Calculated properties

PET-OMAD-S (machine-learned potential) gives Y$_2$PdAg (P4/mmm) a bulk modulus B$_0$ of 80 GPa.